Simulation summary

Calculations on CuGeO3 (P21/c) with r²SCAN+U yield a total magnetic moment per formula unit of 0.00 μB.
Calculations on monoclinic CuSnO$_3$ (Cc, monoclinic) with r²SCAN+U yield a total magnetic moment per formula unit of 0.00 μB.